Calculated properties

Cr2Ir5Ru (space group Amm2) | DFT-r2SCAN | EFG asymmetry (Ru) 0.94 | absolute value of the nuclear quadrupole coupling constant of ruthenium 21.4 MHz | max. NQR freq. (Ru) 5.72 MHz
RbLi4Cu3F12 (space group Im-3) | DFT-r2SCAN | EFG asymmetry (Cu) 0.00 | absolute value of the nuclear quadrupole coupling constant of copper 92.4 MHz | max. NQR freq. (Cu) 46.2 MHz | electric field gradient V_zz at F 12.0 ×10²¹ V/m² | EFG asymmetry (F) 0.31
GeHg2Po4 (space group I-4) | r2SCAN+rVV10 | EFG asymmetry (Ge) 0.00 | electric field gradient V_zz at Po 73.6 ×10²¹ V/m² | EFG asymmetry (Po) 0.35
GaMnRuTi (space group F-43m), ruthenium-99 Mössbauer spectra | DFT-r2SCAN | EFG asymmetry (Ru) 0.00
hexagonal GeSb4Te7 (space group P-3m1) | r2SCAN+rVV10 | EFG asymmetry (Ge) 0.00